{"compound": "ordered Zr₀.₅Ti₀.₅PdSi₂", "space_group": "Pm", "system": "(001)-plane biaxial strain: -0.75%", "method": "r²SCAN", "cell volume per atom [Å³ per atom]": 15.6}
{"compound": "Mg2V2I3Br5", "space_group": "Cm", "method": "r2SCAN+D3(BJ)-ATM", "remark": "not the ground state", "cell volume per atom [Å³ per atom]": 29.4}
{"compound": "Y3In3Al", "space_group": "C2/m", "method": "r²SCAN", "cell volume per atom [Å³ per atom]": 26.1}
{"compound": "Ni2AgCuAl6", "space_group": "P3m1", "method": "GGA-PBEsol", "cell volume per atom [Å³ per atom]": 14.7}